Simulation summary

When Ga4AlSb5 (I-4) is calculated with PET-OMAD-S (machine-learned potential), the unit-cell volume is 572.7 Å³ and the number of formula units Z is 2. When MoO2F2 (Pmc2_1) is calculated with r2SCAN+rVV10, the unit-cell volume is 196.1 Å³ and the number of formula units Z is 2.